DFT results

According to r²SCAN with HSE06's shift, amorphous Ge0.18Te0.12Se0.7 (remark: a learned potential made the glass; this method failed a lab check: Tauc gap, between like materials) has a calculated Eg (Tauc) of 1.412 eV.

According to r²SCAN+U, Ti3V5O16 [Cm] has a hole effective mass along the b axis of 4.1 m_0, a hole effective mass along [101] of 9.2 m_0 and a hole effective mass at 6° from [10−1] of 34 m_0.

According to r2SCAN meta-GGA, MgPt6Zn [P4/mmm] has a reflectance at 450 nm of 65 %, a reflectance at 550 nm of 67 %, a reflectance at 633 nm of 62 % and a reflectance at 650 nm of 63 %.

According to r²SCAN with HSE06 band edges, the V_O defect in RbZn2(HPO4)(PO4) [P-1] (Wyckoff 2i, x = 0.15, y = 0.61, z = 0.88, growth conditions giving the defect its lowest formation energy) (remark: further charges may be stable; From another starting structure this defect rearranged the whole cell, so a lower form exists, its energies are upper limits, and its levels may be wrong) has a formation energy for EF in the middle of the band gap of 2.37 eV.

At the HSE06 with spin–orbit coupling level, positive charge carriers (holes) in BaGeSi3O9 [P-6c2] shows a thermopower S with 1e+18 carriers/cm³ at 900 K of 794 uV/K, a thermopower S with 1e+19 carriers/cm³ at 900 K of 596 uV/K, a thermopower S with 1e+20 carriers/cm³ at 900 K of 397 uV/K and a thermopower S with 1e+21 carriers/cm³ at 900 K of 201 uV/K.

At the r2SCAN meta-GGA level, TiTa4W [C2/m] shows an electronic DOS at the Fermi energy of 1.13 per eV per atom.

According to HSE06 hybrid DFT, TaTi5C3N3 [P4mm] has a calculated bandgap energy of 0.00 eV.

According to r2SCAN meta-GGA, spinel magnesium thioaluminate has an E_hull of 19 meV/atom, an energy of cohesion of 4.34 eV per atom and a calculated density of 2.60 g cm⁻³.

According to r²SCAN+rVV10, cubic TiRu(100) grown on orthorhombic SrSi6N8(100) has a shortest distance across the interface of 1.91 Å and a potential step due to the interface dipole of -0.73 eV.

According to PET-MAD-S 1.6 (machine-learned potential), CuGeSiP3 [Cc] has a bulk modulus of 82 GPa.

According to r²SCAN+rVV10 with HSE06 band edges, monolayer ZrS2 on Re(0001) (remark: this method failed a lab check: a barrier's change between two contacts, against spectra) has an electron barrier height of 0.429 eV and a hole barrier height of 1.56 eV.

According to r²SCAN+D4, SiS (silicon monosulfide) [Pnma] has a ΔEf of -0.13 eV per atom.

At the r2SCAN meta-GGA level, Ba4Sr2Au [C2/m] shows a modulus of rigidity of 5.5 GPa, a modulus of elasticity of 14.0 GPa, a Poisson's ratio ν of 0.28, a calculated density of 3.86 g cm⁻³, a bulk modulus (K) of 10.2 GPa and a Ranganathan–Ostoja-Starzewski anisotropy index of 4.5.

According to r2SCAN meta-GGA, Y2CuP2O [C2/m] (T = 600 K) has a lattice component of thermal conductivity (κl) of 1.6 W/(m K), a lattice thermal conductivity κ_pure of isotopically pure material of 1.6 W/(m K), a lattice contribution to the thermal conductivity with 100 nm grains of 1.3 W/(m K), a lattice thermal diffusivity αL of 0.70 mm²/s, a ρc_v of 2.30 MJ/(m³ K) and an anharmonic phonon linewidth as a percentage of phonon frequency (weighted by heat capacity) of 5.3.

At the r2SCAN meta-GGA level, Ac2NpPuN6 [P2_1/c] shows an avg. Bader charge (Ac) of 2.13 e, an avg. Bader charge (Np) of 2.29 e, an avg. Bader charge (Pu) of 2.17 e and an avg. Bader charge (N) of -1.45 e.

At the r²SCAN with spin–orbit coupling level, positive charge carriers (holes) in HfNi3 [R-3m] (remark: The undoped crystal's own electrons and holes change the coefficient by 10 μV/K or more up to 10²¹ per cm³ at 300 K, up to 10²¹ at 600 K and up to 10²¹ at 900 K, and the second set's often at heavier doping and lower temperature too. Those values, of which some even have their sign reversed, hang on the overlap, and on giving electrons and holes the same relaxation time. HSE06 gives these bands no gap) shows a thermopower S with 1e+18 carriers/cm³ at 300 K of -18 uV/K, a thermopower S with 1e+19 carriers/cm³ at 300 K of -18 uV/K, a thermopower S with 1e+20 carriers/cm³ at 300 K of -18 uV/K and a thermopower S with 1e+21 carriers/cm³ at 300 K of -2 uV/K.

According to r2SCAN meta-GGA, BaZnAl2 [R-3m] has an ε2^inter(0.5 eV) of 23, an ε2^inter(0.75 eV) of 22, an ε2^inter(1 eV) of 19, an ε2^inter(1.25 eV) of 18, an ε2^inter(1.5 eV) of 18 and an ε2^inter(2 eV) of 21.

At the vdW-DF3-opt2 level, EuB6 (europium hexaboride) [Pm-3m] shows a ΔEf of -0.49 eV per atom.

At the r2SCAN meta-GGA level, W2RhAl [I4/mmm] (fixed W2RhCo cell) shows an electronic DOS in a window of about ±0.2 eV centered on the Fermi energy of 0.654 states/eV per atom, an average Fermi velocity of 4.336 10⁵ m/s, a direction-averaged Drude plasma frequency of 5.341 eV, an intraband plasma energy for polarisation parallel to the basal plane of 5.944 eV, an unscreened plasma frequency along c of 3.860 eV and a ρ0λ averaged over transport directions of 9.001 10⁻¹⁶ Ω m².

At the r2SCAN meta-GGA level, the (10-1) surface of Ba3P4O13 [P-1] (ending in Ba over Ba and O) shows a filled surface-state level above Ev of 0.30 eV and a direction-averaged surface stress (tensile positive) of 0.1 N/m.

At the r2SCAN meta-GGA level, SrCaMg4Cu4 [P-1] shows an electronic DOS in a window of about ±0.2 eV centered on the Fermi energy of 0.445 states/eV per atom.

According to HSEsol+SOC, Ta3NbN2 [P3m1] has an electronic DOS in a window of about ±0.2 eV centered on the Fermi energy of 0.331 states/eV per atom.

According to DFT (PBEsol), LiHg2InSe2S2 [P-4] ((001) in-plane biaxial strain of +2%) has a mean atomic volume of 25.7 A^3/atom.

According to r²SCAN+rVV10, KCa2BiCl8 [P2/m] has an electron effective mass of 1.10 m_0.

At the r²SCAN+rVV10 with HSE06 band edges level, trigonal HfS2(0001) with a cubic Si(110) overlayer shows a valence band offset (Si relative to HfS2) of 0.81 eV and a conduction band offset (Si relative to HfS2) of 0.08 eV.

At the r²SCAN+DMFT at 600 K with a fixed double counting, paramagnetic level, Nb6MnPd [Pm-3] (double counting: fixed, bands: r2scan, kelvin: 600) shows a DMFT-calculated electronic gap of the paramagnet of 0.0 eV, a DMFT mass enhancement 1/Z of 1.20, a DMFT electronic specific heat coefficient per formula unit of 29.0 mJ/(mol K²), a largest screened local moment along one axis from paramagnetic DMFT of 0.90 Bohr magnetons and a maximum instantaneous local moment along a single axis (DMFT) of 2.33 Bohr magnetons.

At the BEEF-vdW level, Mg3ZnV2O8 [R-3m] (remark: doubtful: it includes the strain energy of another functional's geometry) shows a formation energy referenced to the Fd-3m phases of Mg2VO4 and Zn2VO4 of -3.964 meV/atom.

At the HSE06 hybrid DFT level, Nb2Co5NiAl4 [I4/mmm] shows a calculated bandgap energy of 0.00 eV.

At the r2SCAN meta-GGA level, CoSn [Pnma] shows a ΔEf of 0.15 eV per atom. Measurements on CoSn (P6/mmm) find a formation enthalpy of -7 kcal/mol (298 K).

At the r²SCAN+U level, Ag2FeSbO6 [P21/c] shows a magnitude of the Sb quadrupole coupling constant of 97.1 MHz and a max. NQR freq. (Sb) of 27.6 MHz.

At the r2SCAN meta-GGA level, a random alloy of CaSn0.5Ru0.5O3 [Pnma] shows a ΔEf of -2.26 eV per atom.

According to r²SCAN shifted to the HSE06 gap, Na2ScInSe4 [P2/m] has a refractive index at 589 nm nearly normal to the ab plane of 2.65, a RI at 589 nm (along b) of 3.00 and a 589 nm refractive index along an indicatrix axis inclined at 6° to a of 3.11.